Simulation summary

cubic Ca3AsCl3 (No. 221) by LDA => G_VRH 29.80 GPa, Hill Young's modulus EH 73.79 GPa, elastic tensor component C11 114.6 GPa, elastic tensor component C12 13.11 GPa, elastic tensor component C44 20.56 GPa
orthorhombic InBAsSb (No. 25), pressure: 1.5 GPa by LAK => average DOS within approximately ±0.2 eV of the Fermi level 0.359 states/eV per atom, mean carrier speed at the Fermi energy 7.173 10⁵ m/s
10^18.5 cm⁻³ Zn-doped GaSe from growth at 900 °C and anion share 0.7 by r²SCAN => log10 of the hole concentration in cm⁻³ 17.67, base-10 logarithm of the compensating charge per cubic centimeter 15.45, log₁₀ of the solubility C_sol in cm⁻³ 18.84, thermodynamic supersaturation -0.133 eV
K3AgAu2Bi2 (C2/m) by r²SCAN+rVV10 => ρ 7.09 g/cc, crystal binding energy relative to isolated atoms 2.72 eV/atom
monoclinic SrFeScO4 (No. 12) by r²SCAN+U+rVV10 => E_form -2.91 eV/atom
cubic AuCuIn (No. 216), same cell size and shape as AuAgIn by PBEsol => mean nearest-neighbour (NN) spacing 2.758 Å, average of the 4 shortest interatomic distances from the Cu site 2.758 Å
CaZnSi2O6 clinopyroxene by r2SCAN => ρ 3.85 g/cc, energy relative to the most stable decomposition products 10 meV atom⁻¹, crystal binding energy relative to isolated atoms 5.87 eV/atom
ZnO, under biaxial strain of -2.25% in the (0001) plane by GW (G₀W₀@PBE) => theoretical bandgap energy 2.00 eV; vs expt.: unstrained ZnO (P63mc): band gap 3.2 eV (bulk)
Ga2PSe (P-3m1) by rev-vdW-DF2 => volume per atom 23.0 Å³/atom
orthorhombic EuCoAl3Si (No. 63) by r2SCAN => ρ 5.20 g/cc, crystal binding energy relative to isolated atoms 4.11 eV/atom, density of states at the Fermi level 0.382 per eV per atom
hexagonal LiYSi (No. 189), (10-10) face by r²SCAN+rVV10 => surface energy σ 1.52 J/m²
orthorhombic BiMnO3 (No. 62) by r²SCAN+U => E_form -1.68 eV/atom